Q: What does OFR2 give for Hf₈CN (No. 225)?
A: The volume of the unit cell (40 atoms) is 726.2 Å³.

Q: What does r2SCAN+D3(BJ) give for CsLiZnTe2 (I-4m2)?
A: The volume of the unit cell is 306.9 Å³, the number of atoms in the cell is 10 and the volume per atom is 30.69 Å³.

Task: estimate the PBE+D3 result for GaAl₃Sb₄ (No. 121).
Answer: volume of the unit cell 477.6 Å³, number of formula units Z 2 and volume per atom 29.85 Å³

Q: What does r²SCAN give for InYNAs (No. 156)?
A: The volume of the unit cell is 91.11 Å³ and the number of atoms in the cell is 4.

Q: What does r²SCAN give for Ra2LaOsO6 (Fm-3m)?
A: The volume of the unit cell is 654.4 Å³, the number of atoms in the cell is 40 and the volume per atom is 16.36 Å³.

Task: estimate the r²SCAN result for Mg(ClO₄)₂ (No. 147).
Answer: volume of the unit cell 148.5 Å³ and number of atoms in the cell 11

Q: What does r²SCAN give for CeW₂B₆ (No. 71)?
A: The volume of the unit cell (18 atoms) is 188.3 Å³ and the volume per atom is 10.46 Å³.

Q: What does r²SCAN give for Ba2Zn3As2O2 (I4/mmm)?
A: The volume of the unit cell is 346.0 Å³ and the number of formula units Z is 2.